Simulation summary

With r2SCAN meta-GGA, we obtain for α-BeCl2 in Ibam a cell volume V (Z = 4) of 284.5 Å³.